Calculated properties

tetragonal In$_4$Sc$_5$Y (space group P4/mmm, No. 123) by r2SCAN => mean atoms-in-molecules (AIM) basin volume for Y 24.2 Å³, mean atoms-in-molecules (AIM) basin volume for Sc 16.4 Å³, mean atoms-in-molecules (AIM) basin volume for In 31.9 Å³
CuAgGa2Po2Se2 (space group C2) by r2SCAN+rVV10 => mean atoms-in-molecules (AIM) basin volume for Cu 16.9 Å³, mean atoms-in-molecules (AIM) basin volume for Ag 23.9 Å³, mean atoms-in-molecules (AIM) basin volume for Ga 17.9 Å³, mean atoms-in-molecules (AIM) basin volume for Po 39.2 Å³, mean atoms-in-molecules (AIM) basin volume for Se 30.2 Å³
RbOsO3 (space group P63/mmc) by r2SCAN => mean atoms-in-molecules (AIM) basin volume for Rb 26.1 Å³, mean atoms-in-molecules (AIM) basin volume for Os 11.2 Å³, mean atoms-in-molecules (AIM) basin volume for O 15.4 Å³
orthorhombic Pd$_8$V$_2$As (space group Immm, No. 71) by r2SCAN => mean atoms-in-molecules (AIM) basin volume for V 10.3 Å³, mean atoms-in-molecules (AIM) basin volume for Pd 16.7 Å³, mean atoms-in-molecules (AIM) basin volume for As 13.5 Å³
CsAuI2Cl2 (space group P21/c) by r2SCAN+rVV10 => mean atoms-in-molecules (AIM) basin volume for Cs 39.3 Å³, mean atoms-in-molecules (AIM) basin volume for Au 25.4 Å³, mean atoms-in-molecules (AIM) basin volume for I 45.7 Å³, mean atoms-in-molecules (AIM) basin volume for Cl 34.2 Å³
orthorhombic ZrMg$_2$Sc$_4$ (space group Cmmm, No. 65) by r2SCAN => mean atoms-in-molecules (AIM) basin volume for Sc 20.4 Å³, mean atoms-in-molecules (AIM) basin volume for Mg 27.9 Å³, mean atoms-in-molecules (AIM) basin volume for Zr 34.3 Å³
Y3CoIn3Sn2 (space group P-62m) by r2SCAN => mean atoms-in-molecules (AIM) basin volume for Y 17.4 Å³, mean atoms-in-molecules (AIM) basin volume for Co 18.8 Å³, mean atoms-in-molecules (AIM) basin volume for In 24.9 Å³, mean atoms-in-molecules (AIM) basin volume for Sn 34.2 Å³
rhombohedral Al$_2$AgSr (space group R3m, No. 160) by r2SCAN => mean atoms-in-molecules (AIM) basin volume for Sr 22.1 Å³, mean atoms-in-molecules (AIM) basin volume for Ag 32.4 Å³, mean atoms-in-molecules (AIM) basin volume for Al 22.6 Å³
orthorhombic Co$_6$Hf$_5$Mg (space group Immm, No. 71) by r2SCAN => mean atoms-in-molecules (AIM) basin volume for Mg 5.5 Å³, mean atoms-in-molecules (AIM) basin volume for Hf 14.0 Å³, mean atoms-in-molecules (AIM) basin volume for Co 18.4 Å³
Cu3Ti(PO4)4 (space group Pm) by r2SCAN => mean atoms-in-molecules (AIM) basin volume for Cu 10.1 Å³, mean atoms-in-molecules (AIM) basin volume for Ti 7.3 Å³, mean atoms-in-molecules (AIM) basin volume for P 2.8 Å³, mean atoms-in-molecules (AIM) basin volume for O 15.0 Å³
orthorhombic Ti$_3$CBi (space group Cmcm, No. 63) by r2SCAN => mean atoms-in-molecules (AIM) basin volume for Ti 11.7 Å³, mean atoms-in-molecules (AIM) basin volume for C 14.5 Å³, mean atoms-in-molecules (AIM) basin volume for Bi 31.1 Å³
orthorhombic Ba$_2$Li$_5$As$_3$ (space group Cmc2$_1$, No. 36) by r2SCAN => mean atoms-in-molecules (AIM) basin volume for Li 4.1 Å³, mean atoms-in-molecules (AIM) basin volume for Ba 31.4 Å³, mean atoms-in-molecules (AIM) basin volume for As 51.5 Å³
cubic AgPdMgCa (space group F-43m, No. 216) by r2SCAN => mean atoms-in-molecules (AIM) basin volume for Ca 12.8 Å³, mean atoms-in-molecules (AIM) basin volume for Mg 7.4 Å³, mean atoms-in-molecules (AIM) basin volume for Pd 31.2 Å³, mean atoms-in-molecules (AIM) basin volume for Ag 28.9 Å³
trigonal ordered Ba$_{0.5}$Sr$_{0.5}$InGe (space group P-3m1, No. 164) by r2SCAN => mean atoms-in-molecules (AIM) basin volume for Ba 30.7 Å³, mean atoms-in-molecules (AIM) basin volume for Sr 20.9 Å³, mean atoms-in-molecules (AIM) basin volume for In 31.2 Å³, mean atoms-in-molecules (AIM) basin volume for Ge 33.5 Å³
tetragonal Al$_4$InRhSc (space group P4/mmm, No. 123) by r2SCAN => mean atoms-in-molecules (AIM) basin volume for Sc 11.8 Å³, mean atoms-in-molecules (AIM) basin volume for Rh 36.9 Å³, mean atoms-in-molecules (AIM) basin volume for In 27.0 Å³, mean atoms-in-molecules (AIM) basin volume for Al 12.2 Å³
trigonal Cu$_2$LaBaGe$_2$ (space group P-3m1, No. 164) by r2SCAN => mean atoms-in-molecules (AIM) basin volume for Ba 28.2 Å³, mean atoms-in-molecules (AIM) basin volume for La 22.6 Å³, mean atoms-in-molecules (AIM) basin volume for Cu 19.2 Å³, mean atoms-in-molecules (AIM) basin volume for Ge 27.6 Å³
VRh5Al4 (space group P4/mmm) by r2SCAN => mean atoms-in-molecules (AIM) basin volume for V 10.3 Å³, mean atoms-in-molecules (AIM) basin volume for Rh 20.7 Å³, mean atoms-in-molecules (AIM) basin volume for Al 4.9 Å³
Ca3RhGe3 (space group Cmcm) by r2SCAN => mean atoms-in-molecules (AIM) basin volume for Ca 14.4 Å³, mean atoms-in-molecules (AIM) basin volume for Rh 26.8 Å³, mean atoms-in-molecules (AIM) basin volume for Ge 27.9 Å³
Mn4O7F (space group P21) by r2SCAN+U => mean atoms-in-molecules (AIM) basin volume for Mn 6.9 Å³, mean atoms-in-molecules (AIM) basin volume for O 11.0 Å³, mean atoms-in-molecules (AIM) basin volume for F 10.4 Å³
tetragonal Hg$_2$RbFr$_2$F$_7$ (space group I4/mmm, No. 139) by r2SCAN => mean atoms-in-molecules (AIM) basin volume for Fr 39.5 Å³, mean atoms-in-molecules (AIM) basin volume for Rb 26.7 Å³, mean atoms-in-molecules (AIM) basin volume for Hg 17.4 Å³, mean atoms-in-molecules (AIM) basin volume for F 15.9 Å³
monoclinic Ga$_5$TlI$_6$ (space group C2/m, No. 12) by r2SCAN+rVV10 => mean atoms-in-molecules (AIM) basin volume for Tl 32.1 Å³, mean atoms-in-molecules (AIM) basin volume for Ga 24.6 Å³, mean atoms-in-molecules (AIM) basin volume for I 45.3 Å³
cubic GaCuIrV (space group F-43m, No. 216) by r2SCAN => mean atoms-in-molecules (AIM) basin volume for V 9.5 Å³, mean atoms-in-molecules (AIM) basin volume for Ir 20.5 Å³, mean atoms-in-molecules (AIM) basin volume for Cu 11.7 Å³, mean atoms-in-molecules (AIM) basin volume for Ga 11.7 Å³
Ca3Zn3In (space group C2/m) by r2SCAN => mean atoms-in-molecules (AIM) basin volume for Ca 16.6 Å³, mean atoms-in-molecules (AIM) basin volume for Zn 32.2 Å³, mean atoms-in-molecules (AIM) basin volume for In 31.4 Å³
trigonal NpMgTlBr$_6$ (space group P-31c, No. 163) by r2SCAN+U => mean atoms-in-molecules (AIM) basin volume for Tl 34.7 Å³, mean atoms-in-molecules (AIM) basin volume for Mg 6.1 Å³, mean atoms-in-molecules (AIM) basin volume for Np 22.4 Å³, mean atoms-in-molecules (AIM) basin volume for Br 42.0 Å³
hexagonal Sr$_3$Ba$_3$As$_4$P$_2$ (space group P-62m, No. 189) by r2SCAN+rVV10 => mean atoms-in-molecules (AIM) basin volume for Ba 29.0 Å³, mean atoms-in-molecules (AIM) basin volume for Sr 22.2 Å³, mean atoms-in-molecules (AIM) basin volume for As 40.6 Å³, mean atoms-in-molecules (AIM) basin volume for P 35.8 Å³
cubic Cd$_8$Au$_5$ (space group I-43m, No. 217) by r2SCAN => mean atoms-in-molecules (AIM) basin volume for Au 21.6 Å³, mean atoms-in-molecules (AIM) basin volume for Cd 17.7 Å³
orthorhombic YKP$_2$O$_7$ (space group Cmcm, No. 63) by r2SCAN => mean atoms-in-molecules (AIM) basin volume for K 21.2 Å³, mean atoms-in-molecules (AIM) basin volume for Y 12.5 Å³, mean atoms-in-molecules (AIM) basin volume for P 2.8 Å³, mean atoms-in-molecules (AIM) basin volume for O 17.4 Å³
monoclinic AuTl$_3$K$_4$O$_8$ (space group C2/m, No. 12) by r2SCAN => mean atoms-in-molecules (AIM) basin volume for K 18.1 Å³, mean atoms-in-molecules (AIM) basin volume for Tl 17.0 Å³, mean atoms-in-molecules (AIM) basin volume for Au 17.5 Å³, mean atoms-in-molecules (AIM) basin volume for O 14.2 Å³
hexagonal Al$_6$Zn$_2$Ni (space group P-62m, No. 189) by r2SCAN => mean atoms-in-molecules (AIM) basin volume for Ni 26.6 Å³, mean atoms-in-molecules (AIM) basin volume for Zn 22.3 Å³, mean atoms-in-molecules (AIM) basin volume for Al 10.6 Å³
Au3Ga2Te4 (space group C2/c) by r2SCAN+rVV10 => mean atoms-in-molecules (AIM) basin volume for Au 25.4 Å³, mean atoms-in-molecules (AIM) basin volume for Ga 16.2 Å³, mean atoms-in-molecules (AIM) basin volume for Te 37.8 Å³
orthorhombic HfYLiS$_4$ (space group Imma, No. 74) by r2SCAN => mean atoms-in-molecules (AIM) basin volume for Li 4.0 Å³, mean atoms-in-molecules (AIM) basin volume for Y 14.2 Å³, mean atoms-in-molecules (AIM) basin volume for Hf 12.3 Å³, mean atoms-in-molecules (AIM) basin volume for S 32.5 Å³
Ca2AgAu3 (space group Cm) by r2SCAN => mean atoms-in-molecules (AIM) basin volume for Ca 14.1 Å³, mean atoms-in-molecules (AIM) basin volume for Ag 23.3 Å³, mean atoms-in-molecules (AIM) basin volume for Au 27.7 Å³